Computed values

Gd2Ni2GeSi [P-6m2] was studied in PBEsol+U, where its cell volume V equals 109.2 Å³ and its number of atoms in the cell equals 6.